First-principles data

With a relaxation time of 10 fs in r2SCAN with spin-orbit coupling, we obtain for NiHf2S4 (Cm, #8) (temperature: 600, doping: 21) a power factor S²σ at optimal electron doping at 600 K for a relaxation time of 10 fs of 36.3 μW/(cm K²) and a p-type PF_max (600 K, τ = 10 fs) of 15.0 μW/(cm K²).